Calculated properties

MgNiPt₄Zn₄ intermetallic [Pm] by r2SCAN meta-GGA => magnetization M 0.0 μ_B/atom